DFT results

r2SCAN predicts that Ti3NbIn2 [P-3m1] has an imaginary part of the dielectric constant due to interband transitions at 3 eV of 13 and an imaginary part of the dielectric constant due to interband transitions at 5 eV of 9.5.

r2SCAN predicts that Al2CO [I-42d] has a first-neighbor distance r(Al–C) of 1.91 Å and a first-neighbor distance r(Al–O) of 1.96 Å.